With DFT (r2SCAN), we obtain for Y6AuSe3S2 [#12] a 400–700 nm absorption cross section per volume of a sphere in water in the small-particle limit of 34 μm²/μm³ and a 700–1350 nm absorption cross section per volume of a sphere in water in the small-particle limit of 7.4 μm²/μm³.